DFT results

crystal  symmetry  functional  unit-cell volume (hexagonal axes, 30 atoms) [Å³]
ScGaAl2O6  R3m  PBEsol  301.9